DFT results

Hf3Zr3Pt4 (space group Pm) / DFT-r2SCAN / occupation n_5d per Hf atom 3.0 / centroid of the occupied Hf 5d PDOS (E_F = 0) -2.47 eV / occupation n_4d per Zr atom 3.0 / centroid of the occupied Zr 4d PDOS (E_F = 0) -2.15 eV / occupation n_5d per Pt atom 8.8 / centroid of the occupied Pt 5d PDOS (E_F = 0) -4.26 eV
Y3Au2Ga3 (space group Cmcm) / DFT-r2SCAN (remark: metallic, and in good metals electrons carry most of the heat) / K/G 1.79 / longitudinal wave velocity 4.35 km s⁻¹ / transverse sound velocity 2.46 km s⁻¹ / average acoustic velocity 2.74 km s⁻¹ / Debye temperature 294 K / minimum lattice contribution to the thermal conductivity 0.67 W m-1 K-1